{"formula": "fibrous red P", "sg": "P-1", "case": "(001) surface, ending in P over 3 P, from the bulk band edges", "xc": "HSE06", "conduction band minimum below the vacuum level [eV]": 3.69}
{"formula": "Bi3GaO6", "sg": "P21/c", "case": "(001) surface, 12.2 Å film", "xc": "PBEsol", "remark": "doubtful: the cells may differ in a second way, such as a distortion that only some of them made, so their differences needn't come from the stated change", "conduction band minimum below the vacuum level [eV]": 2.68}
{"formula": "cordierite (Mg2Al4Si5O18)", "case": "(111) facet, outermost layer half a layer of O, subsurface MgO, from the bulk band edges", "xc": "r2SCAN", "conduction band minimum below the vacuum level [eV]": 2.40}
{"formula": "SiSbTe3", "sg": "#148", "case": "2D sheet, 2L", "xc": "HSE06+D3", "conduction band minimum below the vacuum level [eV]": 3.80}
{"formula": "clinopyroxene magnesium metagermanate", "sg": "#15", "case": "(010) facet, outermost layer 2 O, subsurface Mg, from the bulk band edges", "xc": "r2SCAN", "conduction band minimum below the vacuum level [eV]": 3.62}
{"formula": "M-type GdTaO4", "sg": "C2/c", "case": "(11-1) surface, ending in O over Gd, from the bulk band edges", "xc": "r2SCAN", "conduction band minimum below the vacuum level [eV]": 1.27}
{"formula": "In3GaTe4", "case": "2D sheet, εxx = +1.5%, other strain components zero, x ∥ shortest lattice vector", "xc": "HSE06@PBE", "conduction band minimum below the vacuum level [eV]": 3.90}
{"formula": "BaYFe2O5", "sg": "#123", "case": "(103) facet, outermost layer 0.5 O (out of YO), subsurface O, Ba and Fe, from the bulk band edges", "xc": "r2SCAN+U", "conduction band minimum below the vacuum level [eV]": 2.37}